First-principles data

Crystal & Symmetry & System & Functional & Result & experimental value \\
\hline
monoclinic zinc tungstate & - & - & r²SCAN & density 7.91 g/cm3; energy relative to competing phases -54 meV atom⁻¹; cohesive energy 5.61 eV per atom & density = 7.87 g/cm³ \\
Br2 Cr1 I1 K1 & P4/mbm & - & r2SCAN+rVV10 & density 4.22 g/cm3; energy relative to competing phases 16 meV atom⁻¹; cohesive energy 3.07 eV per atom; electronic DOS g(E$_{F}$) 0.21 per eV per atom & - \\
Mo$_{2}$CGe & P6$_{3}$/mmc, no. 194 & - & GGA-PBEsol & density 8.809 g/cm3; ⟨d$_{NN}$⟩ 2.257 Å; cell parameter a 3.102 Å; cell length c 12.51 Å; average Mo-site bond length (3 nearest neighbors) 2.113 Å & - \\
sodium bismuth sulfide & R$\bar{3}$m, no. 166 & - & GGA-PBEsol & density 5.238 g/cm3; ⟨d$_{NN}$⟩ 2.842 Å; cell parameter a 4.015 Å; cell length c 20.17 Å; average Na-site bond length (6 nearest neighbors) 2.907 Å & - \\
NiIn2S4 & Imma & - & r2SCAN+rVV10 & density 4.78 g/cm3; energy relative to competing phases -8 meV atom⁻¹; cohesive energy 3.91 eV per atom & NiIn2S4 (inverse spinel, Fd-3m): density = 4.8 g/cm³ \\
SrYbSc2O5 & Cmcm & - & GGA-PBE & density 5.98 g/cm3; energy relative to competing phases 31 meV atom⁻¹; cohesive energy 6.21 eV per atom; electronic DOS g(E$_{F}$) 0.38 per eV per atom & - \\
Al$_{2}$YLuO$_{6}$ & Pmn2$_{1}$, no. 31 & - & GGA-PBE & density 6.65 g/cm3; energy relative to competing phases 28 meV atom⁻¹; cohesive energy 6.67 eV per atom & - \\
ScPd2Sb & Fm-3m & - & r2SCAN+rVV10 & density 9.01 g/cm3; cohesive energy 4.84 eV per atom; electronic DOS g(E$_{F}$) 0.322 per eV per atom & - \\
HfThN$_{2}$ & Pnma, no. 62 & - & r²SCAN & density 12.52 g/cm3; cohesive energy 7.27 eV per atom; electronic DOS g(E$_{F}$) 0.33 per eV per atom & - \\
Eu2AuAs & R-3m & - & GGA-PBE & density 8.04 g/cm3; energy relative to competing phases 84 meV atom⁻¹; cohesive energy 3.47 eV per atom; electronic DOS g(E$_{F}$) 1.24 per eV per atom & - \\
YPtGa4 & Cmcm & - & r²SCAN & density 8.59 g/cm3; cohesive energy 4.23 eV per atom; electronic DOS g(E$_{F}$) 0.26 per eV per atom & - \\
PtPd$_{2}$H$_{2}$ & P$\bar{3}$m1, no. 164 & - & r²SCAN & density 13.00 g/cm3; cohesive energy 3.76 eV per atom; electronic DOS g(E$_{F}$) 0.292 per eV per atom & - \\
IrBeLi$_{2}$O$_{4}$ & P4/nmm, no. 129 & - & r²SCAN & density 5.34 g/cm3; energy relative to competing phases 258 meV atom⁻¹; cohesive energy 4.83 eV per atom & - \\
SrCaSi4 & P-3m1 & - & r²SCAN & density 2.96 g/cm3; energy relative to competing phases 16 meV atom⁻¹; cohesive energy 4.17 eV per atom; electronic DOS g(E$_{F}$) 0.17 per eV per atom & - \\
SnSi$_{3}$Te$_{6}$ & R$\bar{3}$m, no. 166 & - & GGA-PBE & density 2.72 g/cm3; energy relative to competing phases 45 meV atom⁻¹; cohesive energy 3.19 eV per atom & - \\
calcite LuBO3 & R-3c & - & GGA-PBEsol & density 6.94 g/cm3 & LuBO3 (phase not stated): density = 6.9 g/cm³ \\
SrTl$_{2}$O$_{4}$ & Pnma, no. 62 & - & r²SCAN & density 9.16 g/cm3; energy relative to competing phases -33 meV atom⁻¹; cohesive energy 3.96 eV per atom & - \\
CrNiF$_{6}$ & R$\bar{3}$, no. 148 & - & r2SCAN+U+rVV10 & density 4.15 g/cm3; energy relative to competing phases -40 meV atom⁻¹ & - \\
WPO$_{4}$N & Cc, no. 9 & - & r²SCAN & density 5.46 g/cm3; energy relative to competing phases 46 meV atom⁻¹; cohesive energy 5.81 eV per atom & - \\
Mn$_{3}$Cl$_{8}$ & R$\bar{3}$m, no. 166 & - & r2SCAN+rVV10 & density 2.88 g/cm3; cohesive energy 3.22 eV per atom; electronic DOS g(E$_{F}$) 0.569 per eV per atom & - \\
NiCs$_{2}$O$_{3}$ & Cmcm, no. 63 & without spin polarization & r²SCAN & density 4.52 g/cm3; cohesive energy 3.70 eV per atom & - \\
ditantalum silicide & P6$_{2}$22, no. 180 & without spin polarization & GGA-PBE & density 13.29 g/cm3; cohesive energy 7.50 eV per atom; electronic DOS g(E$_{F}$) 0.61 per eV per atom & Ta2Si (tetragonal, I4/mcm): density = 13.54 g/cm³ (X-ray density) \\
zinc hydrogen sulfate & P2$_{1}$/c, no. 14 & - & r²SCAN & density 2.97 g/cm3; energy relative to competing phases -6 meV atom⁻¹; cohesive energy 4.05 eV per atom & - \\
AuCuS & Cmme, no. 67 & - & r²SCAN & density 7.77 g/cm3; energy relative to competing phases 59 meV atom⁻¹; cohesive energy 3.56 eV per atom & - \\
NiNa$_{2}$As$_{2}$ & Cmcm, no. 63 & - & r²SCAN & density 4.05 g/cm3; energy relative to competing phases 2 meV atom⁻¹; cohesive energy 2.98 eV per atom; electronic DOS g(E$_{F}$) 0.18 per eV per atom & - \\
lithium orthothiostannate & C2, no. 5 & - & GGA-PBEsol & density 2.55 g/cm3 & Li4SnS4 (orthorhombic, Pnma): density = 2.552 g/cm³ (X-ray density) \\
CaCuGe2O6 & C2/c & - & r2SCAN+rVV10 & density 4.87 g/cm3; energy relative to competing phases 58 meV atom⁻¹; cohesive energy 5.14 eV per atom & - \\
Fe$_{5}$CuO$_{8}$ & R$\bar{3}$m, no. 166 & - & r2SCAN+U & density 5.27 g/cm3; energy relative to competing phases 61 meV atom⁻¹; electronic DOS g(E$_{F}$) 0.07 per eV per atom & - \\
Co2ZrPb & Fm-3m & - & GGA-PBE & density 10.64 g/cm3; energy relative to competing phases 169 meV atom⁻¹; cohesive energy 4.87 eV per atom; electronic DOS g(E$_{F}$) 0.23 per eV per atom & - \\
HgCs$_{2}$GePo$_{4}$ & I$\bar{4}$2m, no. 121 & - & r2SCAN+rVV10 & density 7.13 g/cm3; energy relative to competing phases 25 meV atom⁻¹; cohesive energy 2.52 eV per atom & - \\
Rh$_{3}$Sr$_{4}$ & I$\bar{4}$3d, no. 220 & - & r²SCAN & density 5.81 g/cm3; energy relative to competing phases 246 meV atom⁻¹; cohesive energy 3.34 eV per atom; electronic DOS g(E$_{F}$) 1.06 per eV per atom & - \\
Al$_{4}$NiPt & I422, no. 97 & - & GGA-PBE & density 6.550 g/cm3; ⟨d$_{NN}$⟩ 2.567 Å; cell parameter a 6.025 Å; cell length c 5.053 Å; average Ni-site bond length (10 nearest neighbors) 2.575 Å & - \\